Computed values

1. tetragonal Ta2Ga in I4/mcm: DFT-r2SCAN elastic constant C11 340 GPa, elastic constant C12 148 GPa, elastic constant C13 125 GPa, elastic constant C33 363 GPa, elastic constant C44 162 GPa, elastic constant C66 131 GPa
2. monoclinic Ca6As2PI3 in C2/m: r²SCAN+rVV10 average Bader volume of Ca 14.9 Å^3, average Bader volume of As 42.7 Å^3, average Bader volume of P 40.4 Å^3, average Bader volume of I 48.4 Å^3